DFT results

Crystal; Symmetry; System; Functional; Remark; Result; lab value
TiPd8; #139; (001) slab, 5.8 Å thick film; BLYP; doubtful: it includes the strain energy of another functional's geometry; surface formation energy 1.15 J/m2; -
CaFe2Sb2(PO4)6; #148; -; r2SCAN+U; -; "calcium phonon band centre 169 cm⁻¹; iron phonon band centre 256 cm⁻¹; antimony phonon band centre 245 cm⁻¹; phosphorus phonon band centre 648 cm⁻¹; oxygen phonon band centre 518 cm⁻¹"; -
Zn3BeB6O13; #160; (21-31) slab; DFT-PBEsol; may be polar; surface formation energy 1.89 J/m2; -
ZnInGaTe4; #82; -; r2SCAN+rVV10; -; "energy above the convex hull 3 meV per atom; cohesive energy 2.94 eV/atom; ρ 5.70 g/cm³; spin-orbit-corrected formation energy per atom -0.450 eV/atom"; -
ScAu; -; (110)-cut slab, around 14 angstroms thick, outermost scandium swapped out for manganese; DFT-HSE06; -; calculated energy gap 0.00 eV; -
vanadium pentoxide (V2O5); #14; -; r2SCAN+rVV10; -; "calculated dE_g^dir/d ln V -1.00 eV; bulk modulus (K) 33.1 GPa"; V2O5 (Pmmn): bulk modulus 50 GPa
Ga3Al3Te2SeS3; #157; -; optB88-vdW; -; mean atomic volume 25.7 Å³ per atom; -
In2SbS; #123; -; PET-OMAD-S (machine-learned potential); -; ΔE_f -0.24 eV/atom; -
hcp cadmium; -; -; r2SCAN+rVV10; -; "c33 47.5 GPa; c44 19.4 GPa; c66 42.8 GPa"; C33 51.3 GPa (hcp, single crystal), C44 20.25 GPa (single crystal, 300 K), C66 36.5 GPa (hexagonal, single crystal)
Bi3ScO7; C2221; holes; HSE06 + spin-orbit coupling; -; "Seebeck coefficient (1e+18 cm⁻³ doping, 900 K) -53 μV/K; Seebeck coefficient (1e+19 cm⁻³ doping, 900 K) -47 μV/K; Seebeck coefficient (1e+20 cm⁻³ doping, 900 K) 19 μV/K; Seebeck coefficient (1e+21 cm⁻³ doping, 900 K) 133 μV/K"; -
Cs2NaCoF6; #166; Ca atom occupying a Na lattice site, 1 in every 4 substituted; r2SCAN+rVV10; doubtful: the cell isn't fully relaxed; "calculated widest band gap in the vicinity of the Fermi level 1.899 eV; calculated gap between the highest occupied and lowest unoccupied levels 0.000 eV"; -
Al6Sb4Te3; #9; -; r2SCAN+rVV10; -; mean atomic volume 30.3 Å³ per atom; -
MgZn2(AsO4)2; #14; -; DFT-r2SCAN; -; "magnesium electric field gradient (V_zz) -1.38 ×10²¹ V/m²; Mg quadrupolar asymmetry parameter η_Q 0.29; Mg NQCC (absolute value) 6.63 MHz; highest Mg NQR frequency 1.96 MHz; zinc electric field gradient (V_zz) 3.88 ×10²¹ V/m²; Zn quadrupolar asymmetry parameter η_Q 0.64"; -
Mg6PdBi2; #189; -; DFT-r2SCAN; -; mean atomic volume 23.0 Å³ per atom; -
SbTe5; P2/m; -; r2SCAN+SOC; -; ΔE_f 0.01 eV/atom; -
InGaBi2; #12; -; r2SCAN+rVV10; -; bulk modulus K 44 GPa; -